DFT results

| Compound | Space group | Case | Method | Remark | Result |
|---|---|---|---|---|---|
| MoSi2-type ZnTi2 | I4/mmm, tetragonal | - | SOGGA | - | volume per atom 15.6 Å^3/atom |
| melt-quenched amorphous Si21.2Ca19.6O53.2N5.9 | - | - | r2SCAN with HSE06's shift | a learned potential made the glass | calculated band gap energy by the Tauc method 5.84 eV; refractive index at 633 nm 1.694 |
| (11-20)-oriented hexagonal ordered HfTe0.5Se0.5 surface | P-6m2, hexagonal | - | r²SCAN | - | workfunction 3.51 eV |
| Sc3Rh4Cu | R-3m | (0001) surface, ending in half a plane of Rh over Sc | r²SCAN | - | averaged surface energy E_surf 2.05 J m-2; average tensile surface stress (τ11 + τ22)/2 2.7 N/m |